Computed values

CuCr4VSe8 (space group F-43m) by r2SCAN and HSE06 => largest shear thickness coupling k2 0.1 %, largest clamped film e31f 0.10 C/m², largest harvesting figure 0.07 GPa